La3WO7 in P21/m was studied in r2SCAN+U, where its calculated density equals 7.24 g/cm^3 and its energy above the convex hull of competing phases equals 10 meV per atom.